- NbFe2Ir (P4/mmm): r2SCAN meta-GGA volume of the conventional unit cell 54.88 Å³, number of formula units Z 1
- GeSn2N4 (I-42d, No. 122): PET-MAD-S 1.6 (machine-learned potential) volume of the conventional unit cell (28 atoms) 381.0 Å³
- RbCaInP2 (P-4m2): DFT (PBEsol) volume of the conventional unit cell (5 atoms) 166.3 Å³
- InGaSb2 (P3m1, No. 156): r2SCAN meta-GGA volume of the conventional unit cell 127.1 Å³, number of formula units Z 1
- V5Ga (Cmmm, No. 65): r2SCAN meta-GGA volume of the conventional unit cell (Z = 2) 164.4 Å³
- K2NbO3Cl (I4mm): r2SCAN meta-GGA volume of the conventional unit cell 268.5 Å³, number of formula units Z 2
- α-V2O5 (Pmmn): r²SCAN+D3(BJ) volume of the conventional unit cell (14 atoms) 174.1 Å³
- AuPO4 (C2/c, No. 15): r2SCAN meta-GGA volume of the conventional unit cell 340.1 Å³, number of atoms in the cell 24
- HfNb2O5 (P2_1/c, No. 14): r2SCAN meta-GGA volume of the conventional unit cell (Z = 8) 718.7 Å³
- RbTaO3 (R-3, No. 148): HSE06 hybrid DFT volume of the conventional unit cell (hexagonal axes) 493.8 Å³, number of atoms in the cell 30, volume per atom 16.46 Å³
- KCu4AsS4 (P2_1, No. 4): r2SCAN meta-GGA volume of the conventional unit cell 387.0 Å³, number of formula units Z 2, volume per atom 19.35 Å³
- AlPO4 (P2_1, No. 4): DFT (PBEsol) volume of the conventional unit cell 189.2 Å³, number of formula units Z 2
- CaZn2O3 (Immm): DFT-LDA volume of the conventional unit cell 131.8 Å³, number of atoms in the cell 12
- C54-TiSi2: rVV10 volume of the conventional unit cell (24 atoms) 342.7 Å³
- WAl3 (Pm-3m, No. 221): WC volume of the conventional unit cell (Z = 1) 60.24 Å³
- Cs4Ag2PAs (Amm2, No. 38): MACE-MPA-0 (machine-learned potential) volume of the conventional unit cell 584.8 Å³, number of formula units Z 2
- NaCoO2 (I-42d, No. 122): r²SCAN+U volume of the conventional unit cell 212.5 Å³, number of atoms in the cell 16
- L21 Fe2MnAl: DFT (PBE) volume of the conventional unit cell 182.2 Å³, number of formula units Z 4
- ferroelectric LiNbO3: DFT (PBEsol) volume of the conventional unit cell (hexagonal axes, Z = 6) 315.2 Å³
- La2N3 (P-3m1, No. 164): OFR2 volume of the conventional unit cell 83.73 Å³, number of atoms in the cell 5
- C6H12N6O10Zn (P-1, No. 2): r²SCAN+rVV10 volume of the conventional unit cell (35 atoms) 316.0 Å³, volume per atom 9.030 Å³
- Pb2TeS (Fmmm, No. 69): SevenNet-0 (machine-learned potential) (remark: doubtful: it relaxed to a cell whose proportions differ from the given one's by over 8%) volume of the conventional unit cell 975.5 Å³, number of formula units Z 8
- Na3CrCl6 (P-31c, No. 163): r²SCAN+U volume of the conventional unit cell 482.8 Å³, number of atoms in the cell 20, volume per atom 24.14 Å³
- Ca4MnO5 (R-3m, No. 166): r2SCAN meta-GGA volume of the conventional unit cell (hexagonal axes) 786.6 Å³, number of atoms in the cell 60